According to r²SCAN, Ti3Rh3Ge2Si (P-62m) (remark: metallic, and in good metals electrons carry most of the heat) has a Pugh's ratio B/G of 2.43, a longitudinal sound velocity of 6.22 km/s, a transverse wave speed c$_{T}$ of 3.21 km/s, a Debye velocity of 3.59 km/s, a Debye temperature (Θ$_{D}$) of 436 K and a κ$_{L}$,min of 1.2 W m⁻¹ K⁻¹. At the r2SCAN+U level, CoCsF$_{6}$Ru (P$\bar{1}$) shows a 300 K effective density of valence-band states N$_{V}$ of 5.6e+20 per cm³, a separation of the two highest valence bands in the VBM spin channel of 0.27 eV and an energy separation between the spin-up and spin-down valence-band maxima of 0.36 eV. According to PBEsol, Pb$_{5}$S$_{5}$SnTe (P3m1) has a softest optical mode frequency at q = 0 (negative if unstable) of 23.80 1/cm. At the PET-MAD-S 1.6 (machine-learned potential) level, AlAsIn$_{2}$Sb$_{4}$ (Pm) shows a softest optical mode frequency at q = 0 (negative if unstable) of 29.72 1/cm. According to r²SCAN, Mo$_{5}$Ta (P2/m) has a d$_{min}$(Ta–first shell) of 2.757 Å and a distance from tantalum to the furthest atom in its first coordination sphere of 2.760 Å. According to r2SCAN+D3(BJ), BrI$_{2}$La (Cmcm) has a m$_{h}$* (harmonic average over directions) of 0.735 m₀. At the r²SCAN level, a B$_{2}$H$_{2}$In$_{2}$K$_{2}$O$_{18}$P$_{4}$(001) slab (P$\bar{1}$) (outermost layer O, subsurface K, from the bulk band edges) shows a VBM depth below vacuum of 7.44 eV. At the r2SCAN+rVV10 level, TmAu (111) [Pm$\bar{3}$m] deposited on K$_{2}$S (111) [Fm$\bar{3}$m] shows a shortest distance across the interface of 2.73 Å and a dipole-induced potential shift at the interface of 2.31 eV.